Computed values

Task: estimate the DFT-r2SCAN result for Th3Al2C2 (I4/mmm).
Answer: interband ε2 (0.5 eV) 23, interband ε2 (0.75 eV) 29, interband ε2 (1 eV) 31, interband ε2 (1.25 eV) 27, interband ε2 (1.5 eV) 32 and interband ε2 (2 eV) 23

Task: estimate the DFT-r2SCAN result for ScTiRu2 (P4/mmm).
Answer: interband ε2 (3 eV) 22 and interband ε2 (5 eV) 16

Q: What does DFT-r2SCAN give for Pd2CuAl (P4/mmm)?
A: The interband ε2 (3 eV) is 8.6 and the interband ε2 (5 eV) is 4.4.

Task: estimate the r2SCAN+rVV10 result for Ba2CaIr (Immm).
Answer: interband ε2 (0.5 eV) 18, interband ε2 (0.75 eV) 23, interband ε2 (1 eV) 21, interband ε2 (1.25 eV) 15, interband ε2 (1.5 eV) 13 and interband ε2 (2 eV) 8.7

Task: estimate the DFT-r2SCAN result for SrZnGe2 (Cmcm).
Answer: interband ε2 (3 eV) 14 and interband ε2 (5 eV) 7.7

Task: estimate the DFT-r2SCAN result for Pd5Pt6Sb (Immm).
Answer: interband ε2 (0.5 eV) 156, interband ε2 (0.75 eV) 75, interband ε2 (1 eV) 49, interband ε2 (1.25 eV) 37, interband ε2 (1.5 eV) 31 and interband ε2 (2 eV) 21

Q: What does DFT-r2SCAN give for TaMoFe (P4/nmm)?
A: The interband ε2 (0.5 eV) is 78, the interband ε2 (0.75 eV) is 68, the interband ε2 (1 eV) is 51, the interband ε2 (1.25 eV) is 43, the interband ε2 (1.5 eV) is 31 and the interband ε2 (2 eV) is 29.

Q: What does DFT-r2SCAN give for NiRh2Sn4 (R-3m)?
A: The interband ε2 (3 eV) is 15 and the interband ε2 (5 eV) is 9.2.

Q: What does DFT-r2SCAN give for CaMg3Pt (P2_1/m)?
A: The interband ε2 (3 eV) is 5.5 and the interband ε2 (5 eV) is 2.8.

Task: estimate the DFT-r2SCAN result for CaLaAu4 (I-4m2).
Answer: interband ε2 (0.5 eV) 98, interband ε2 (0.75 eV) 49, interband ε2 (1 eV) 27, interband ε2 (1.25 eV) 17, interband ε2 (1.5 eV) 18 and interband ε2 (2 eV) 9.4

Task: estimate the DFT-r2SCAN result for CaPt4Ga2 (P4_2/mnm).
Answer: interband ε2 (0.5 eV) 32, interband ε2 (0.75 eV) 20, interband ε2 (1 eV) 19, interband ε2 (1.25 eV) 22, interband ε2 (1.5 eV) 19 and interband ε2 (2 eV) 20

Task: estimate the DFT-r2SCAN result for Mg2IrAg (P4/mmm).
Answer: interband ε2 (3 eV) 11 and interband ε2 (5 eV) 4.0

Task: estimate the DFT-r2SCAN result for Y3Rh7Cu2 (R-3m).
Answer: interband ε2 (0.5 eV) 92, interband ε2 (0.75 eV) 80, interband ε2 (1 eV) 69, interband ε2 (1.25 eV) 51, interband ε2 (1.5 eV) 41 and interband ε2 (2 eV) 26

Task: estimate the DFT-r2SCAN result for TaFe2Al5 (I4/mmm).
Answer: interband ε2 (3 eV) 16 and interband ε2 (5 eV) 13

Task: estimate the DFT-r2SCAN result for Sc4GeSiC (Cmcm).
Answer: interband ε2 (0.5 eV) 21, interband ε2 (0.75 eV) 25, interband ε2 (1 eV) 18, interband ε2 (1.25 eV) 16, interband ε2 (1.5 eV) 17 and interband ε2 (2 eV) 19

Q: What does DFT-r2SCAN give for CaRh6SiSb3 (P-6m2)?
A: The interband ε2 (0.5 eV) is 36, the interband ε2 (0.75 eV) is 29, the interband ε2 (1 eV) is 22, the interband ε2 (1.25 eV) is 26, the interband ε2 (1.5 eV) is 25 and the interband ε2 (2 eV) is 19.